Computed values

r²SCAN+U+rVV10 run on Cl4CsNiRb (P21/m) finished: magnetization M = 0.00 μB/atom
r²SCAN run on AlCoGaSc4Zn (R3m) finished: magnetization M = 0.09 μB/atom